Simulation summary

Yb2Ag3RuSi4 (C222); r2SCAN; average nearest-neighbor distance around Ag (CN = 4): 2.576 Å